| compound | symmetry | system | functional | result | experiment |
|---|---|---|---|---|---|
| Ag₂SrSi₂ | Fmmm, #69 | - | DFT-PBEsol | unit-cell edge length a 6.122 Å; unit cell dimension b 6.145 Å; lattice constant c 10.39 Å; mass per unit volume 6.108 g cm⁻³; average nearest-neighbour interatomic distance 2.629 Å; Sr–neighbour distance averaged over the 16 closest atoms 3.333 Å | Ag2SrSi2 (ThCr2Si2 type, I4/mmm): density = 5.94 g/cm³ (X-ray density, X-ray diffraction) |
| Cs₂Te₃ | Cmc2₁, #36 | Ba_Cs (8-fold site), 25% Ba-doped | DFT (r2SCAN) | unit-cell edge length a 8.827 Å; unit cell dimension b 11.37 Å; lattice constant c 8.497 Å; avg. dopant–NN distance (8 neighbors) 3.772 Å; volume change per atom -9.492 % | - |
| ε-Al₈Fe₅ | - | Pd_Fe (12-fold site), substituted fraction x = 1/10 | DFT (r2SCAN) | unit-cell edge length a 8.826 Å; avg. dopant–NN distance (12 neighbors) 2.676 Å; volume change per atom 1.732 % | - |
| GaSrF₅ | C2/c, #15 | - | hybrid DFT (HSE06) | unit-cell edge length a 9.287 Å; unit cell dimension b 6.695 Å; lattice constant c 7.831 Å; mass per unit volume 3.797 g cm⁻³; average nearest-neighbour interatomic distance 1.958 Å; lattice parameter β (conventional cell) 115.0 deg | - |
| Ba₂CPNIBr | Pm, #6 | - | DFT (r2SCAN) | unit-cell edge length a 8.453 Å; unit cell dimension b 5.100 Å; lattice constant c 10.73 Å; mass per unit volume 3.901 g cm⁻³; average nearest-neighbour interatomic distance 2.407 Å; lattice parameter β (conventional cell) 97.65 deg | - |
| PtRuTa₂ | Cmmm, #65 | uniaxial strain ε = +1.6% along [001] | DFT (r2SCAN) | unit-cell edge length a 7.540 Å; unit cell dimension b 8.066 Å; lattice constant c 4.240 Å; mass per unit volume 16.95 g cm⁻³; average nearest-neighbour interatomic distance 2.733 Å; shortest bond length from Pt to its first coordination sphere 2.760 Å | - |
| MnScCsBr₆ | P312, #149 | - | hybrid DFT (HSE06) | unit-cell edge length a 6.975 Å; lattice constant c 8.215 Å; mass per unit volume 3.417 g cm⁻³; average nearest-neighbour interatomic distance 2.776 Å | - |
| K₂S | Fm-3m, #225 | - | BEEF-vdW | unit-cell edge length a 7.522 Å | a = 7.406 Å (cubic) |
| Ba2BiTaO6 | C2/m | -2% uniaxial strain along [001] | DFT (r2SCAN) | unit-cell edge length a 10.42 Å; unit cell dimension b 6.103 Å; lattice constant c 5.987 Å; mass per unit volume 8.057 g cm⁻³; average nearest-neighbour interatomic distance 2.161 Å; shortest bond length from O to its first coordination sphere 1.989 Å | - |
| A15 Cr₃Si | - | Nb_Si, substituted fraction x = 1/8 | DFT (r2SCAN) | unit-cell edge length a 4.517 Å; avg. dopant–NN distance (12 neighbors) 2.600 Å; volume change per atom 2.480 % | - |
| antiperovskite ZnCo₃C | - | Cd_Zn, 12.5% Cd-doped | DFT-PBEsol | unit-cell edge length a 3.695 Å; avg. dopant–NN distance (12 neighbors) 2.677 Å; volume change per atom 0.932 % | - |
| PdV₂ | P4/nmm, #129 | - | DFT (r2SCAN) | unit-cell edge length a 2.971 Å; lattice constant c 9.381 Å; mass per unit volume 8.352 g cm⁻³; average nearest-neighbour interatomic distance 2.569 Å; minimum Pd–neighbor distance d_min 2.581 Å | - |